compound	space group	functional	remark	result
As2 Ca3 Lu3 P1 S3	Cm, #8	DFT-r2SCAN	-	unit cell volume (Z = 2) 551.6 Å³; volume per atom 22.98 Å³
Bi2 O6 Se1	C2/c, #15	DFT-HSE06	-	volume of the unit cell (Z = 4) 518.8 Å³; volume per atom 14.41 Å³
Ca1 H1 Mn1 P1	P6$_3$mc, #186	DFT-r2SCAN	not the ground state; doubtful: it relaxed to a cell whose proportions differ from the given one's by over 8%	volume of the conventional unit cell 143.5 Å³; number of atoms in the cell 8; volume per atom 17.93 Å³
CdHgCl4	P-4m2	PBE+D3(BJ)	-	cell volume 157.8 Å³; number of formula units Z 1
Au1 F8 Sn1	C2/m, #12	DFT-PBE	-	cell volume 326.0 Å³; number of atoms in the cell 20
Cu2 Ge1 Zn1	Fm$\bar{3}$m, #225	MS2	-	unit-cell volume (16 atoms) 210.2 Å³
Pb2CGe	Cm	DFT-PBE	-	unit cell volume 411.6 Å³; number of formula units Z 4
strontium metatantalate	P4/mmm, #123	SevenNet-l3i5 (machine-learned potential)	-	conventional cell volume (Z = 1) 126.6 Å³
Ba1 Mn2 O4	P2$_1$/c, #14	r²SCAN+U+rVV10	-	cell volume V 196.7 Å³; number of formula units Z 2; volume per atom 14.05 Å³
magnesium manganite	I4$_1$/amd, #141	DFT-r2SCAN	-	unit cell volume 303.8 Å³; number of atoms in the cell 28
epsilon-tricopper antimonide	-	DFT-PBE	-	unit-cell volume (Z = 2) 124.8 Å³
SnSi4C	Cm	DFT-r2SCAN	-	cell volume V 217.8 Å³; number of atoms in the cell 12
Cu1 Ga1 Pd2	P4/mmm, #123	DFT (LDA)	-	conventional cell volume 52.71 Å³; number of atoms in the cell 4
O8 Si1 Sn1 Zn4	I$\bar{4}$, #82	rigid-ion Morse (force field)	-	unit cell volume (28 atoms) 346.6 Å³
MnPt2Al	Fm-3m	DFT-PBEsol	-	cell volume 230.5 Å³; number of atoms in the cell 16
C$_2$HCl$_5$	Pnma, #62	rVV10	-	volume of the conventional unit cell 658.3 Å³; number of formula units Z 4
O4 Tb1 Y1	Cm, #8	DFT-r2SCAN	-	unit cell volume 155.0 Å³; number of atoms in the cell 12; volume per atom 12.92 Å³
B11 ZrAg	P4/nmm	revPBE	-	unit cell volume (4 atoms) 82.80 Å³; volume per atom 20.70 Å³
Co2 Fe3	I4/mmm, #139	PET-OMat-S (machine-learned potential)	-	cell volume V (10 atoms) 114.3 Å³
beryllium hexaaluminate	P2$_1$/c, #14	MS2	-	unit cell volume (136 atoms) 1175 Å³
calcium hexafluorotitanate	Fm$\bar{3}$m, #225	SevenNet-0+D3(BJ) (machine-learned potential)	-	cell volume (32 atoms) 569.2 Å³
Au1 Ga1 Mg1	P$\bar{6}$2m, #189	DFT-PBEsol	-	unit cell volume (Z = 3) 154.5 Å³; volume per atom 17.17 Å³
Co1 Ni1 Si4	R$\bar{3}$m, #166	DFT-PBEsol	-	unit cell volume (hexagonal axes, 18 atoms) 227.6 Å³
CaZnSe2	Cmmm	PET-OMAD-S (machine-learned potential)	-	cell volume V 471.8 Å³; number of formula units Z 4